Computed values

[PBE] Fe3Ge (space group Pm-3m): magnetic moment = 6.28 μB per formula unit
[r2SCAN] BaAu5 (space group P6/mmm): magnetic moment = 0.00 μB per formula unit
[rev-vdW-DF2] tetragonal RbCuO (space group No. 139): magnetic moment = 0.00 μB per formula unit
[PBE] cubic LuTl3 (space group No. 221): magnetic moment = 0.00 μB per formula unit